We ran r2SCAN+rVV10 on gypsum (CaSO4·2H2O) and found that its vibrational entropy (50 K) is 13 J/(mol K), its vibrational entropy (100 K) is 48 J/(mol K), its vibrational entropy (200 K) is 120 J/(mol K), its vibrational entropy (298 K) is 181 J/(mol K), its vibrational entropy (600 K) is 320 J/(mol K) and its vibrational entropy (1000 K) is 443 J/(mol K). As measured, it has a standard entropy of 194 J/(mol K) for CaSO4(H2O)2 (monoclinic).

We ran PBEsol+DMFT on the (110) facet of tetragonal VW2Si6 (vanadium tungsten silicide) (I4/mmm, tetragonal) (6.7 Å slab) and found that its electronic heat capacity coefficient γ is 24.912 mJ/(mol K²).

When VTi4S6Se4 (P3m1) is calculated with PBEsol+DMFT, the electronic heat capacity coefficient γ is 27.25 mJ/(mol K²).

When monoclinic ThPo2Br2 (C2/m, monoclinic) is calculated with r2SCAN+rVV10, the vibrational entropy (50 K) is 56.0 J/(mol K), the vibrational entropy (100 K) is 120.5 J/(mol K), the vibrational entropy (200 K) is 200.0 J/(mol K), the vibrational entropy (298 K) is 248.5 J/(mol K), the vibrational entropy (600 K) is 335.0 J/(mol K) and the vibrational entropy (1000 K) is 398.5 J/(mol K).